Calculated properties

Task: estimate the r2SCAN+rVV10 shifted to the HSE06 gap result for RbMgPuCl$_6$ (rubidium magnesium plutonium chloride) (P$\bar{3}$1c).
Answer: refractive index at 589 nm (across c) 1.62 and refractive index at 589 nm (along c) 1.59

Q: What does HSE give for BaRhF5 (C2/c)?
A: The calculated least direct gap is 2.87 eV and the calculated band gap with spin-orbit coupling is 2.83 eV.

Q: What does SevenNet-l3i5 (machine-learned potential) give for ordered Sc$_{0.5}$In$_{0.5}$N (P3m1) (-2.4% axial strain in the [0001] direction)?
A: The volume is 14.8 Å³/atom.

Task: estimate the r²SCAN result for intermetallic Hf$_3$RhCu$_2$ (Cmmm).
Answer: field gradient Vzz (Rh) 2.88 ×10²¹ V/m², field gradient's asymmetry (Rh) 0.30, field gradient Vzz (Cu) -0.99 ×10²¹ V/m², field gradient's asymmetry (Cu) 0.00, quadrupole coupling size (Cu) 5.27 MHz and highest NQR line (Cu) 2.63 MHz

Q: What does r2SCAN+rVV10 give for TlLaSiSe4 (P21/m)?
A: The field gradient Vzz (Si) is -0.95 ×10²¹ V/m² and the field gradient's asymmetry (Si) is 0.45.

Q: What does r²SCAN give for NiGaSb (nickel gallium antimonide) (F$\bar{4}$3m)?
A: The formation energy is -0.23 eV/atom.

Q: What does r²SCAN give for intermetallic PdAg$_5$Au$_2$ (Cm)?
A: The elastic constant (C44) is 33.7 GPa, the elastic constant (C55) is 26.2 GPa, the elastic constant (C66) is 26.3 GPa, the elastic constant (C15) is 0.5 GPa, the elastic constant (C25) is 0.0 GPa and the elastic constant (C35) is -0.3 GPa.

Q: What does r2SCAN+rVV10 give for intermetallic Sr$_3$SnBi$_4$ (Pmn2$_1$)?
A: The states at Fermi level with spin-orbit coupling is 0.52 per eV per atom.

Q: What does r²SCAN give for Ta$_2$NiP (tantalum nickel phosphide) (P2$_1$/m)?
A: The interband ε2 (0.5 eV) is 39, the interband ε2 (0.75 eV) is 31, the interband ε2 (1 eV) is 25, the interband ε2 (1.25 eV) is 27, the interband ε2 (1.5 eV) is 27 and the interband ε2 (2 eV) is 23.

Task: estimate the BLYP result for SnTe (tin monotelluride) (I4$_1$md).
Answer: density of states within about 0.2 eV of the Fermi level 0.158 states/eV per atom and mean Fermi velocity 2.892 10⁵ m/s

Q: What does r²SCAN give for the (10$\bar{1}$1) face of intermetallic Y$_3$Ru$_4$Al$_{12}$ (P6$_3$/mmc) (top layer Al, then Al and 2 Y)?
A: The work function is 3.68 eV.

Task: estimate the r2SCAN + SOC result for holes in CaMg2WN4 (Pmn21).
Answer: Seebeck coefficient at 600 K (doping 1e+18 per cm³) 840 μV/K, Seebeck coefficient at 600 K (doping 1e+19 per cm³) 642 μV/K, Seebeck coefficient at 600 K (doping 1e+20 per cm³) 444 μV/K and Seebeck coefficient at 600 K (doping 1e+21 per cm³) 248 μV/K

Q: What does r²SCAN give for Sr2Pd4InGa3 (P-4m2)?
A: The mean Bader charge (Sr) is 1.42 e, the mean Bader charge (Pd) is -0.91 e, the mean Bader charge (In) is 0.28 e and the mean Bader charge (Ga) is 0.17 e.

Q: What does PBEsol+DMFT at 600 K with a fixed double counting give for intermetallic TiHg$_2$ (P6/mmm)?
A: The magnetic ions' share of the states at the poorer edge of the gap by DMFT, taken as 0 if there is no gap or a wide band sets it is 0.00 %.

Task: estimate the r²SCAN result for ordered Mg$_{0.5}$Zn$_{4.5}$Ag (R$\bar{3}$m).
Answer: reflectance (450 nm) 74 %, reflectance (550 nm) 70 %, reflectance (633 nm) 70 % and reflectance (650 nm) 71 %

Q: What does r²SCAN give for intermetallic CrNi$_2$Pd (P4/mmm)?
A: The interband ε2 (3 eV) is 15 and the interband ε2 (5 eV) is 6.2.

Task: estimate the r²SCAN result for As$_3$CuGe$_2$ (Imm2).
Answer: elastic constant (C11) 129 GPa, elastic constant (C12) 29.1 GPa, elastic constant (C13) 55.3 GPa, elastic constant (C22) 140 GPa, elastic constant (C23) 49.8 GPa and elastic constant (C33) 110 GPa

Q: What does r²SCAN give for NbAu2 on AlGaN2(000-1)?
A: The interface energy is 1.79 J/m².

Q: What does r²SCAN give for intermetallic Nb$_5$RuIr$_4$ (P4/mmm)?
A: The bulk modulus is 267 GPa.

Task: estimate the r2SCAN with HSE06 band edges result for a vacancy on the P sublattice (V$_\text{P}$) in KP$_3$Si$_2$ (C2/c) (8f lattice site located at 0.15, 0.32, 0.82).
Answer: zero phonon line (electron capture at charge +1) 0.94 eV, relaxation energy (electron capture at charge +1) 0.35 eV, mean phonon energy (electron capture at charge +1) 30 meV, lower bound on the Huang Rhys factor (electron capture at charge +1) 11.6, classical barrier to nonradiative capture (electron capture at charge +1) 0.25 eV and emission peak if radiative (electron capture at charge +1) 0.59 eV

Q: What does HSE06 + SOC give for holes in Al$_{10}$O$_{19}$Si$_2$ (Pm) (remark: The holes are so heavy that they may hop rather than move in bands, which the calculation assumes)?
A: The highest power factor over relaxation time (300 K) is 3.0 ×10¹⁰ W/(m K² s), the highest power factor over relaxation time (600 K) is 4.3 ×10¹⁰ W/(m K² s) and the highest power factor over relaxation time (900 K) is 5.1 ×10¹⁰ W/(m K² s).

Q: What does r2SCAN+rVV10 give for Fr2MgSe2 (Ibam)?
A: The field gradient Vzz (Se) is -4.36 ×10²¹ V/m² and the field gradient's asymmetry (Se) is 0.17.

Task: estimate the r2SCAN with HSE06 band edges result for Ni vacancy in Na2Mg2NiH6 (Pnma) (in equilibrium with the phases into which the crystal would decompose).
Answer: formation energy with Fermi level in mid gap 0.90 eV

Q: What does r2SCAN+rVV10 with HSE06 band edges give for cubic ZnGa$_2$O$_4$(111) with a hexagonal MoSe$_2$(0001) overlayer?
A: The valence offset (film less substrate) is 0.271 eV and the conduction offset (film less substrate) is -2.75 eV.